- Sc1 Y1 Zn1 (P4/nmm): DFT (r2SCAN) net magnetic moment 0.00 μB per formula unit
- Cd7 Mg1 Se8 (F-43m): r²SCAN+rVV10 net magnetic moment 0.00 μB per formula unit
- Bi1 Cu1 Li3 O5 (P-1): DFT (r2SCAN) net magnetic moment 0.00 μB per formula unit
- LiOH·4H2O (Cm): r²SCAN+D4 net magnetic moment 0.00 μB per formula unit
- Se2 V1 Zr1 (P-3m1): DFT (r2SCAN) net magnetic moment 0.00 μB per formula unit
- Pm3 Tm1 (P63/mmc): DFT (r2SCAN) (remark: 4f moments left out) net magnetic moment 0.00 μB per formula unit
- Cr1 N5 Zr4 (R-3m): WC (remark: another spin order may be lower) net magnetic moment 2.00 μB per formula unit
- Mg26GeSe27 (F-43m): HSEsol net magnetic moment 0.00 μB per formula unit
- As1 Ce2 O2 (P63/mmc): DFT (r2SCAN) net magnetic moment 0.00 μB per formula unit
- Ir2 La2 O7 (Cmc21): DFT (r2SCAN) (remark: the magnetic order is undecided) net magnetic moment 1.50 μB per formula unit
- Au1 Cr1 Ga2 Rh4 (P4/mmm): DFT (r2SCAN) net magnetic moment 0.00 μB per formula unit
- Al4 La6 Mg19 (F-43m): DFT (r2SCAN) net magnetic moment 0.00 μB per formula unit